Within r²SCAN, Mg4RhPd2 (Cmmm) is found to have a partial DOS of Rh 4d states at E_F per eV and Rh atom of 0.49 and a partial DOS of Pd 4d states at E_F per eV and Pd atom of 0.13. InMg₂Sc₃ (P4/mmm) was studied in r²SCAN, where its partial DOS of Sc 3d states at E_F per eV and Sc atom equals 1.29, its partial DOS of In 5s states at E_F per eV and In atom equals 0.014 and its partial DOS of In 5p states at E_F per eV and In atom equals 0.25. Within r²SCAN, SnGa₃ (Cmcm) is found to have a partial DOS of Ga 4s states at E_F per eV and Ga atom of 0.10, a partial DOS of Ga 4p states at E_F per eV and Ga atom of 0.30, a partial DOS of Sn 5s states at E_F per eV and Sn atom of 0.083 and a partial DOS of Sn 5p states at E_F per eV and Sn atom of 0.37. Within r²SCAN, Ag₃Ba (Pnma) is found to have a partial DOS of Ba 5d states at E_F per eV and Ba atom of 0.55 and a partial DOS of Ag 4d states at E_F per eV and Ag atom of 0.028. Within r²SCAN, Sn₂GaTi₅ (I4/mcm) is found to have a partial DOS of Ti 3d states at E_F per eV and Ti atom of 1.23, a partial DOS of Ga 4s states at E_F per eV and Ga atom of 0.006, a partial DOS of Ga 4p states at E_F per eV and Ga atom of 0.18, a partial DOS of Sn 5s states at E_F per eV and Sn atom of 0.017 and a partial DOS of Sn 5p states at E_F per eV and Sn atom of 0.15. Within r²SCAN, Zr₂Sc₃ (C2/c) is found to have a partial DOS of Sc 3d states at E_F per eV and Sc atom of 1.19 and a partial DOS of Zr 4d states at E_F per eV and Zr atom of 1.22. Within r²SCAN, Cu₃LaCa (Cmcm) is found to have a partial DOS of Ca 3d states at E_F per eV and Ca atom of 0.49, a partial DOS of La 5d states at E_F per eV and La atom of 1.08, a partial DOS of La 4f states at E_F per eV and La atom of 0.11 and a partial DOS of Cu 3d states at E_F per eV and Cu atom of 0.063. Within r²SCAN, AgCu₂Ba (R3̄m) is found to have a partial DOS of Ba 5d states at E_F per eV and Ba atom of 0.70, a partial DOS of Cu 3d states at E_F per eV and Cu atom of 0.084 and a partial DOS of Ag 4d states at E_F per eV and Ag atom of 0.060. Within r²SCAN, AlMoTi₂ (Fm3̄m) is found to have a partial DOS of Ti 3d states at E_F per eV and Ti atom of 1.07, a partial DOS of Mo 4d states at E_F per eV and Mo atom of 0.31 and a partial DOS of Al 3p states at E_F per eV and Al atom of 0.17. In₇Pd₂Y (I4/mmm) was studied in r²SCAN, where its partial DOS of Y 4d states at E_F per eV and Y atom equals 0.52, its partial DOS of Pd 4d states at E_F per eV and Pd atom equals 0.13, its partial DOS of In 5s states at E_F per eV and In atom equals 0.054 and its partial DOS of In 5p states at E_F per eV and In atom equals 0.24. Ba3Zn9In2 (Immm) was studied in r²SCAN, where its partial DOS of Ba 5d states at E_F per eV and Ba atom equals 0.91, its partial DOS of Zn 3d states at E_F per eV and Zn atom equals 0.007, its partial DOS of In 5s states at E_F per eV and In atom equals 0.048 and its partial DOS of In 5p states at E_F per eV and In atom equals 0.39. Mg5RhPt6 (Immm) was studied in r²SCAN, where its partial DOS of Rh 4d states at E_F per eV and Rh atom equals 1.24 and its partial DOS of Pt 5d states at E_F per eV and Pt atom equals 0.27. Within r²SCAN, Pd₃La₂Ca₂ (R3̄m) is found to have a partial DOS of Ca 3d states at E_F per eV and Ca atom of 0.47, a partial DOS of La 5d states at E_F per eV and La atom of 1.00, a partial DOS of La 4f states at E_F per eV and La atom of 0.10 and a partial DOS of Pd 4d states at E_F per eV and Pd atom of 0.12. Sr2Zn4GaAl3 (P-4m2) was studied in r²SCAN, where its partial DOS of Sr 4d states at E_F per eV and Sr atom equals 0.50, its partial DOS of Zn 3d states at E_F per eV and Zn atom equals 0.014, its partial DOS of Ga 4s states at E_F per eV and Ga atom equals 0.054, its partial DOS of Ga 4p states at E_F per eV and Ga atom equals 0.39 and its partial DOS of Al 3p states at E_F per eV and Al atom equals 0.51. Co₂Sr₂CP₂ (C2/m) was studied in r²SCAN, where its partial DOS of Sr 4d states at E_F per eV and Sr atom equals 0.22, its partial DOS of Co 3d states at E_F per eV and Co atom equals 0.76, its partial DOS of C 2p states at E_F per eV and C atom equals 0.22 and its partial DOS of P 3p states at E_F per eV and P atom equals 0.33. InBi₂Te₄ (R3̄m) was studied in r²SCAN+rVV10, where its partial DOS of Bi 6s states at E_F per eV and Bi atom equals 0.038, its partial DOS of Bi 6p states at E_F per eV and Bi atom equals 0.22, its partial DOS of In 5s states at E_F per eV and In atom equals 0.84, its partial DOS of In 5p states at E_F per eV and In atom equals 0.027, its partial DOS of Te 5s states at E_F per eV and Te atom equals 0.012 and its partial DOS of Te 5p states at E_F per eV and Te atom equals 0.43.